Simulation summary

Task: estimate the rVV10 result for trigonal ordered ZrS0.5SeTe0.5 (space group P3m1, No. 156).
Answer: bulk modulus B 34 GPa

Q: What does r2SCAN with spin–orbit coupling give for triclinic P4 Ru1 Si4 (space group P1, No. 1)?
A: The intrinsic S at 900 K is -429 μV K⁻¹.

Task: estimate the r2SCAN meta-GGA result for monoclinic Ag2 Ba2 Pt1 (space group C2/m, No. 12).
Answer: 44 component of the elastic stiffness tensor in Voigt notation 16.8 GPa, 55 component of the elastic stiffness tensor in Voigt notation 17.7 GPa, 66 component of the elastic stiffness tensor in Voigt notation 14.8 GPa, 15 component of the elastic stiffness tensor in Voigt notation -3.7 GPa, 25 component of the elastic stiffness tensor in Voigt notation -5.6 GPa and 35 component of the elastic stiffness tensor in Voigt notation -4.6 GPa

Q: What does r2SCAN meta-GGA give for monoclinic C4 Ir1 Y3 (space group C2/m, No. 12)?
A: The real permittivity ε′ at 633 nm is -1.8 and the imaginary dielectric function ε2(633 nm) is 13.

Q: What does r2SCAN+rVV10 give for Ge21P6Se65S8 glass (at.%) (remark: a learned potential made the glass)?
A: The isochoric specific heat capacity from harmonic phonons at 100 K is 0.225 J/(g K), the isochoric specific heat capacity from harmonic phonons at 150 K is 0.275 J/(g K), the isochoric specific heat capacity from harmonic phonons at 200 K is 0.302 J/(g K), the isochoric specific heat capacity from harmonic phonons at 250 K is 0.317 J/(g K), the isochoric specific heat capacity from harmonic phonons at 300 K is 0.327 J/(g K) and the isochoric specific heat capacity from harmonic phonons at 400 K is 0.337 J/(g K).

Q: What does r2SCAN+DMFT at 600 K with a fixed double counting give for FeB-type MnB (double counting: fixed, bands: r2scan, kelvin: 600)?
A: The spectral weight on magnetic ions normalised to the total at the poorer edge of the DMFT energy gap, assigned 0 if there is no gap or a broad band sets it is 0.00 %.

Q: What does r2SCAN+rVV10 and r2SCAN give for monoclinic Ba2 Ca1 Ga2 P4 (space group C2/m, No. 12)?
A: The Fröhlich coupling constant α for electrons is 0.740, the electron-polaron binding energy Eb is 23 meV, the m*_pol (electron) is 0.37 m0 and the average LO phonon energy is 31 meV.

Q: What does DFT (PBEsol) give for tetragonal Mn1 Rh2 Sc1 (space group P4/mmm, No. 123)?
A: The ΔEf is -0.6 eV per atom.